Calculated properties

Compound & Theory & Computed band gap [eV] \\
\hline
cubic antiperovskite Ca$_{3}$NBi & LDA (VWN) & 0.37 \\